Calculated properties

| Compound | Symmetry | Method | Unit cell volume (hexagonal axes) [Å³] | Number of atoms in the cell |
|---|---|---|---|---|
| Rb3LaCl6 | R-3 | r2SCAN | 1147 | 30 |